DFT results

crystal & symmetry & theory & result \\
\hline
W2NbC3 & P-6m2 & DFT-r2SCAN & volume of the conventional unit cell (Z = 1) 64.59 Å³ \\
Sn$_2$SeTe & P4mm, no. 99 & DFT (LDA) & volume of the conventional unit cell 104.1 Å³; number of formula units Z 1 \\
Pb$_4$CdTe$_5$ & P$\bar{6}$m2, no. 187 & DFT-PBEsol & unit cell volume (20 atoms) 795.3 Å³ \\
NaUO2(BO3) & Cm & r2SCAN+rVV10 & cell volume 212.5 Å³; number of formula units Z 2 \\
ordered In$_{0.5}$Al$_{0.5}$P & P$\bar{4}$m2, no. 115 & DFT-PBE & cell volume (4 atoms) 93.62 Å³ \\
SnGePb$_{10}$ & P3m1, no. 156 & DFT-r2SCAN & cell volume 476.9 Å³; number of formula units Z 1 \\
Cu$_3$ScGa$_2$O$_6$ & C2/m, no. 12 & DFT-PBEsol & unit cell volume (Z = 2) 276.0 Å³ \\
Hf3Co3Ge2Si & P-6 & SevenNet-0 (machine-learned potential) & unit cell volume (Z = 1) 135.0 Å³ \\
HgSnS & P2$_1$/m, no. 11 & r2SCAN+rVV10 & unit cell volume (Z = 2) 164.9 Å³ \\
Nb$_5$As$_6$ & P6$_3$/mcm, no. 193 & DFT-r2SCAN & cell volume 415.0 Å³; number of atoms in the cell 22; volume per atom 18.87 Å³ \\
Zr$_6$C$_5$ & P3$_1$12, no. 151 & DFT-r2SCAN & volume of the unit cell (33 atoms) 473.2 Å³ \\
ordered Ge$_{0.25}$Si$_{0.75}$ & Fmm2, no. 42 & vdW-DF-cx & volume of the conventional unit cell (16 atoms) 351.0 Å³ \\